r2SCAN run on CuPdNi2 in P2/m finished: average volume per atom = 12.0 Å3/atom
r2SCAN+rVV10 run on FeTaTe3 in P2_1/m, at 300 K finished: median speed of the phonons responsible for heat conduction along the hardest heat-flow direction = 0.91 km/s, κ-weighted median phonon lifetime for transport along the least conductive direction = 79 ps
r2SCAN run on BaWS4 in I41/acd finished: average volume per atom = 31.6 Å3/atom
r2SCAN+rVV10 with HSE06 band edges run on CdGeAs2(110) [I-42d]/CuInSe2(110) [I-42d] heterostructure (remark: not checked against measurements) finished: ΔEv (CdGeAs2 relative to CuInSe2) = 0.36 eV, ΔEc (CdGeAs2 relative to CuInSe2) = 0.07 eV
MGGAC run on KAg3Se2 in P-3m1 finished: reciprocal of the direction-averaged inverse hole effective mass = 0.605 m₀
r2SCAN+rVV10 run on 2H-WTe2, -1% uniaxial strain along [0001] finished: minimum optical phonon frequency ω_min at the Γ point (imaginary modes negative) = 22.91 cm⁻¹, isotropic average of the lattice thermal conductivity tensor at 300 K = 17.59 W/m-K, phonon thermal conductivity perpendicular to the c-axis at 300 K = 25.06 W/m-K, c-axis lattice thermal conductivity at 300 K = 2.662 W/m-K, κl,avg (300 K, no isotope scattering) = 18.15 W/m-K
MACE-MPA-0 (machine-learned potential) run on SrMgSSe in R3m finished: compression modulus = 53 GPa
PET-OMat-S (machine-learned potential) run on Hf2Zr3In in P4/mmm finished: minimum optical phonon frequency ω_min at the Γ point (imaginary modes negative) = 49.14 cm⁻¹
HSE06 run on Li2CdSnS3Se in Cm finished: minimum optical phonon frequency ω_min at the Γ point (imaginary modes negative) = 70.80 cm⁻¹
r2SCAN run on BiCu2O2(AsO4) in Pnma, at 300 K finished: lattice component of thermal conductivity (κl) = 2.9 W/m-K, phonon thermal conductivity of the isotopically pure crystal = 2.9 W/m-K, κL at 100 nm grain size = 2.3 W/m-K, lattice thermal diffusivity αL = 1.1 mm²/s, volumetric heat capacity at constant volume = 2.58 MJ/(m³ K), mode-heat-capacity-weighted average anharmonic linewidth as a percentage of frequency = 1.9
r2SCAN run on MgHf in R-3m finished: avg. Bader vol. (Mg) = 16.7 Å³, avg. Bader vol. (Hf) = 28.9 Å³
HSE06 run on Mg2Si in Fm-3m, -1% uniaxial strain along [111] finished: calculated bandgap energy = 0.51 eV; vs measured: unstrained Mg2Si (Fm-3m): band gap = 0.78 eV (0 K)
r2SCAN run on NbV4W5 in P4/mmm finished: CIELAB lightness L* = 80, CIELAB a* = 0.00, CIE b* = 1, CIELAB chroma C* = 1
r2SCAN+rVV10 run on CuC3N7H4 in P-1 finished: magnetic moment = 0.00 μB per atom
r2SCAN+rVV10 run on TmAu(110) [Pm-3m]/Ga2AsP(100) [P-4m2] [zincblende (110)] finished: minimum interfacial distance = 2.65 Å, interface dipole = -1.00 eV
HSE06 run on SnGeSi6 in P3m1 finished: minimum optical phonon frequency ω_min at the Γ point (imaginary modes negative) = 57.78 cm⁻¹
HSE06 run on CdIn2GeAs4 in I-42m finished: calculated Eg (direct) = 0.47 eV, calculated Eg^SOC = 0.38 eV, calculated minimum direct band gap with spin-orbit coupling = 0.38 eV
r2SCAN run on GaTaO4 in C2/m, at 600 K finished: median heat-carrier MFP = 27 nm, median group speed of heat-conducting phonon modes = 2.8 km/s, median phonon lifetime (heat-carrying modes) = 7.1 ps
r2SCAN run on gamma-MnS in P6_3mc finished: electron mass m* in the basal (ab) plane = 1.5 m₀, effective mass of electrons along the crystallographic c axis = 5.4 m₀
r2SCAN run on ZrTi2InB in P4/mmm finished: reflectance at a wavelength of 450 nm = 54 %, reflectance at a wavelength of 550 nm = 56 %, reflectance at a wavelength of 633 nm = 50 %, reflectance at a wavelength of 650 nm = 50 %
r2SCAN run on ScZr6In in P4/mmm finished: interband part of Im ε(ω) at a photon energy of 0.5 eV = 84, interband part of Im ε(ω) at a photon energy of 0.75 eV = 63, interband part of Im ε(ω) at a photon energy of 1 eV = 45, interband part of Im ε(ω) at a photon energy of 1.25 eV = 41, interband part of Im ε(ω) at a photon energy of 1.5 eV = 35, interband part of Im ε(ω) at a photon energy of 2 eV = 22
r2SCAN+rVV10 with HSE06 band edges run on Mg2Ga2SeS4 in P-3m1, Mg vacancy (V_Mg) finished: number of unpaired electrons in the +2 charge state = 0.00, number of unpaired electrons in the 0 charge state = 0.00, number of unpaired electrons in the -1 charge state = 1, number of unpaired electrons in the -2 charge state = 0.00
rSCAN run on MoFeIrGe in F-43m (remark: not the ground state) finished: mean density of states in a window of roughly ±0.2 eV centred on EF = 0.714 states/eV per atom, mean Fermi speed = 2.615 10⁵ m/s, spin polarization near the Fermi level = 63.52 %, largest single-site spin moment (m_max) = 2.876 Bohr magnetons
r2SCAN run on Ag5AuSn in C2/c finished: N(EF) = 0.29 per eV per atom